HSE run on WCoP8 (space group P-31c, trigonal) finished: calculated band gap with spin-orbit coupling = 0.00 eV
r²SCAN+U run on Fe13O15 (space group P-1) finished: nearest neighbours (Fe–O) = 1.93 Å
r²SCAN+rVV10 run on C6H6CdINO3 (space group P-1, triclinic) finished: field gradient Vzz (I) = -16.7 ×10²¹ V/m², field gradient's asymmetry (I) = 0.69, quadrupole coupling size (I) = 278 MHz, highest NQR line (I) = 77.3 MHz
r²SCAN and r²SCAN+rVV10 run on SbF4 (space group P21/c, monoclinic) finished: highest polar longitudinal frequency = 706 cm-1
r²SCAN run on PbSi4C5 (space group R3m, rhombohedral) (remark: doubtful) finished: lattice thermal conductivity along the c axis at 300 K = 25.16 W/(m K)
r²SCAN run on CuCoZrS4 (space group Imma, orthorhombic) finished: shear modulus = 39.3 GPa, Young's modulus = 104 GPa, Poisson ratio = 0.32, density = 4.54 g/cm³, hydrostatic bulk modulus = 97.8 GPa, universal anisotropy index = 0.23
r²SCAN+U run on Mn11Ta4O21 (space group P-3c1, trigonal) finished: formation energy = -2.50 eV/atom
M05-2X run on Cd5Mg2Te7 (space group R3m, rhombohedral) finished: calculated band gap = 4.12 eV